Calculated properties

Diffusion of interstitial La in monoclinic zirconia in P2_1/c (charge state +3) was studied in r²SCAN, where its upper bound on the migration barrier (in all three dimensions) equals 2.45 eV.